BEEF-vdW predicts that ScAu4 (I4/m) has a conventional cell volume (Z = 2) of 186.5 Å³.
PBE gives Ge2BiSbTe4Se (Cm) a conventional cell volume of 580.8 Å³, a number of formula units Z of 2 and a volume per atom of 32.27 Å³.
r2SCAN gives SrPd3Si2 (P6/mmm) a conventional cell volume (6 atoms) of 106.7 Å³ and a volume per atom of 17.78 Å³.
mBEEF gives Be4MgSe4Te (Imm2) a conventional cell volume of 395.7 Å³, a number of formula units Z of 2 and a volume per atom of 19.79 Å³.